Calculated properties

Task: estimate the hybrid DFT (HSE06) result for CaTiBr6 (R3, No. 146).
Answer: calculated Eg (direct) 2.63 eV

Q: What does hybrid DFT (HSE06) give for NaAs4O6Br (C2/m, No. 12)?
A: The calculated Eg (direct) is 4.52 eV.

Task: estimate the hybrid DFT (HSE06) result for ThPtPb (F-43m, No. 216).
Answer: calculated Eg (direct) 0.51 eV

When KIO3 (P1) is measured, the optical gap is 4.02 eV (single crystal, 298 K, optical absorption edge).
Q: What does DFT (r2SCAN) give for KIO3 (R3)?
A: The calculated Eg (direct) is 3.37 eV.

Task: estimate the HSE06+D3 result for PdPtI4 (C222_1, No. 20).
Answer: calculated Eg (direct) 1.37 eV, calculated band gap with SOC 0.91 eV, crystal density 7.33 g/cm^3 and formation energy with respect to competing phases 53 meV per atom

Q: What does hybrid DFT (HSE06) give for Cu2SnBr6 (C2)?
A: The calculated Eg (direct) is 1.13 eV.

Q: What does r²SCAN+rVV10 give for NaPdPCl6 (P-1, No. 2)?
A: The calculated Eg (direct) is 1.84 eV.

Q: What does hybrid DFT (HSE06) give for CsAu3Se2 (P-3m1, No. 164)?
A: The calculated Eg (direct) is 2.98 eV.

Task: estimate the r²SCAN+rVV10 result for monoclinic dirubidium molybdate.
Answer: calculated Eg (direct) 5.02 eV

Q: What does hybrid DFT (HSE06) give for TlSnF3 (P4/nmm, No. 129)?
A: The calculated Eg (direct) is 4.10 eV and the calculated band gap with SOC is 3.88 eV.

Q: What does hybrid DFT (HSE06) give for YAgO2 (R-3m, No. 166)?
A: The calculated Eg (direct) is 4.36 eV.

Task: estimate the hybrid DFT (HSE06) result for BaLaPS (Pnma, No. 62).
Answer: calculated Eg (direct) 1.48 eV

Q: What does hybrid DFT (HSE06) give for B4O3N2 (Imm2, No. 44)?
A: The calculated Eg (direct) is 7.05 eV.

Q: What does hybrid DFT (HSE06) give for ThZr2GeO8 (I-42m, No. 121)?
A: The calculated Eg (direct) is 5.88 eV.

Q: What does hybrid DFT (HSE06) give for In2Te2S (Cc)?
A: The calculated Eg (direct) is 1.97 eV and the calculated band gap with SOC is 1.79 eV.

Task: estimate the hybrid DFT (HSE06) result for BaSrHf2O6 (Imm2, No. 44).
Answer: calculated Eg (direct) 5.56 eV, crystal density 7.96 g/cm^3 and formation energy with respect to competing phases 13 meV per atom

Experimentally, ZnAl2S4 (wurtzite, P63mc) has a density of 2.727 g/cm³ (prepared at 1100 C, X-ray diffraction).
Task: estimate the r²SCANh result for zinc aluminum sulfide (ZnAl2S4) (I-4, No. 82).
Answer: calculated Eg (direct) 4.36 eV, crystal density 2.82 g/cm^3 and formation energy with respect to competing phases -24 meV per atom

In the lab, PbCO3 (Pnma) shows a band gap of 4.4 eV.
Task: estimate the hybrid DFT (HSE06) result for lead(II) carbonate (PbCO3) (R3m, No. 160).
Answer: calculated Eg (direct) 4.85 eV

Task: estimate the hybrid DFT (HSE06) result for La2GeI2 (R-3m, No. 166).
Answer: calculated Eg (direct) 0.71 eV

Q: What does HSE06+D3 give for AsSBr (Ama2)?
A: The calculated Eg (direct) is 2.78 eV, the crystal density is 3.57 g/cm^3 and the formation energy with respect to competing phases is 68 meV per atom.

Q: What does hybrid DFT (HSE06) give for Lu3O4Cl (P4/mmm)?
A: The calculated Eg (direct) is 2.97 eV.

Q: What does hybrid DFT (HSE06) give for half-Heusler TaRhSn?
A: The calculated Eg (direct) is 2.09 eV and the crystal density is 11.58 g/cm^3.

Task: estimate the hybrid DFT (HSE06) result for TlAgSe (F-43m).
Answer: calculated Eg (direct) 0.57 eV

Experimentally, MnWO4 (huebnerite, P2/c) has a density of 7.2 g/cm³ (mineral, from specific gravity).
Task: estimate the hybrid DFT (HSE06) result for manganese tungsten oxide (MnWO4) (F-43m, No. 216).
Answer: calculated Eg (direct) 5.22 eV and crystal density 3.03 g/cm^3